DFT results

With r2SCAN meta-GGA, we obtain for GaAlN2 (space group No. 160) a conventional cell volume (hexagonal axes) of 130.8 Å³ and a number of formula units Z of 3.

Calculations on YRh4CuGa2 (space group No. 123) with r2SCAN+SOC yield a unit cell volume (8 atoms) of 117.6 Å³ and a volume per atom of 14.70 Å³.

Calculations on InAl2GaPSb3 (space group No. 8) with HSE06 hybrid DFT yield a volume of the unit cell (16 atoms) of 449.8 Å³.

With DFT-LDA, we obtain for K2TlAsCl6 (space group No. 146) a unit cell volume (hexagonal axes, Z = 3) of 871.0 Å³ and a volume per atom of 29.03 Å³.

With r2SCAN meta-GGA, we obtain for Zr3Ti2Ga3 (space group No. 193) a cell volume (Z = 2) of 298.9 Å³.

Calculations on BaIr2Co (space group No. 160) with DFT (PBEsol) yield a cell volume V (hexagonal axes, 12 atoms) of 265.5 Å³.

With revTPSS, we obtain for La2Ir (space group No. 62) a volume of the unit cell (12 atoms) of 391.9 Å³.

Calculations on MgNH (space group No. 129) with rev-vdW-DF2 yield a volume of the unit cell of 67.44 Å³ and a number of atoms in the cell of 6.